CuAu-ordered InGaSb2 (P-4m2) / DFT-PBEsol / volume of the conventional unit cell 126.2 Å³ / number of formula units Z 1
TeSO₆ (No. 4) / r²SCAN+D4 / volume of the conventional unit cell (Z = 2) 201.0 Å³ / volume per atom 12.56 Å³
indium sulfide In₂S (No. 164) / DFT-HSE06 / volume of the conventional unit cell 78.52 Å³ / number of atoms in the cell 3
Ga₂Al₂N₃P (No. 156) / DFT-PBEsol / volume of the conventional unit cell (Z = 1) 102.1 Å³
La₂Te₃O₁₂ (No. 164) / DFT-r2SCAN / volume of the conventional unit cell (Z = 1) 288.0 Å³ / volume per atom 16.94 Å³
NaCl-type GaTe / r²SCAN+D4 / volume of the conventional unit cell (8 atoms) 197.9 Å³ / volume per atom 24.73 Å³
In₂AlNP₂ (No. 119) / DFT-PBEsol / volume of the conventional unit cell 241.4 Å³ / number of atoms in the cell 12
La₃GeS₂ (No. 164) / r²SCAN+rVV10 / volume of the conventional unit cell (Z = 1) 163.7 Å³
lanthanum titanium silicide LaTiSi (No. 129) / LAK / volume of the conventional unit cell (Z = 2) 142.2 Å³
HfGeO₄ (No. 115) / DFT-PBEsol / volume of the conventional unit cell (6 atoms) 62.29 Å³
AsSbSeTe2 (R3m) / DFT (LDA) / volume of the conventional unit cell (hexagonal axes) 400.2 Å³ / number of atoms in the cell 15
Zr₄N₃O (No. 65) / TM / volume of the conventional unit cell (16 atoms) 192.8 Å³
Au5Zn3 (Cmmm) / DFT-r2SCAN / volume of the conventional unit cell 259.0 Å³ / number of formula units Z 2 / volume per atom 16.19 Å³
sodium tantalum sulfide Na₃TaS₄ (No. 121) / MACE-MPA-0 (machine-learned potential) / volume of the conventional unit cell (16 atoms) 466.0 Å³
titanium niobium phosphide Ti₃NbP₅ (No. 11) / r²SCAN+rVV10 / volume of the conventional unit cell (36 atoms) 564.1 Å³
Ba₃ZnN₂O (No. 123) / DFT-r2SCAN / volume of the conventional unit cell (7 atoms) 154.6 Å³ / volume per atom 22.09 Å³
thallium titanium iodide Tl₃Ti₃I₁₄ (No. 2) / r²SCAN+rVV10 / volume of the conventional unit cell (Z = 1) 753.4 Å³
rock-salt ScC / r²SCAN+rVV10 / volume of the conventional unit cell 101.8 Å³ / number of atoms in the cell 8
hexagonal YAlO₃ / DFT-PBEsol / volume of the conventional unit cell (Z = 2) 116.7 Å³
N-Nb2O5 (C2/m) / DFT-HSE06 / volume of the conventional unit cell (Z = 16) 1567 Å³ / volume per atom 13.99 Å³
intermetallic FeCo₃Pt₂ (No. 10) / DFT-PBEsol / volume of the conventional unit cell 73.87 Å³ / number of formula units Z 1
lead germanide PbGe₃ (No. 186) / DFT-PBEsol / volume of the conventional unit cell (Z = 2) 215.5 Å³
intermetallic ZrIrLiAl (No. 216) / SevenNet-l3i5 (machine-learned potential) / volume of the conventional unit cell (Z = 4) 255.7 Å³
intermetallic Ni₄Al (No. 74) / DFT-r2SCAN / volume of the conventional unit cell (20 atoms) 220.2 Å³
intermetallic Fe₆TlSn (No. 123) / DFT-PBEsol / volume of the conventional unit cell 106.1 Å³ / number of formula units Z 1 / volume per atom 13.26 Å³
iridium tantalum oxide IrTaO₄ (No. 109) / DFT-HSE06 / volume of the conventional unit cell 270.6 Å³ / number of atoms in the cell 24
NaLiIn2Se4 (I-4) / DFT-r2SCAN / volume of the conventional unit cell 457.5 Å³ / number of formula units Z 2
intermetallic NiCu₆ (No. 166) / GFN1-xTB (tight binding) / volume of the conventional unit cell (hexagonal axes, Z = 3) 288.5 Å³
ordered NaSe₀.₅S₀.₅ (No. 186) / DFT-PBEsol / volume of the conventional unit cell (8 atoms) 184.8 Å³
yttrium telluride YTe (No. 194) / DFT-PBE / volume of the conventional unit cell (8 atoms) 235.4 Å³ / volume per atom 29.42 Å³
iron silver oxide FeAgO₄ (No. 88) / DFT-PBEsol / volume of the conventional unit cell (Z = 4) 273.8 Å³
iron titanium oxide Fe₂TiO₅ (No. 63) / DFT-HSE06 / volume of the conventional unit cell (32 atoms) 362.6 Å³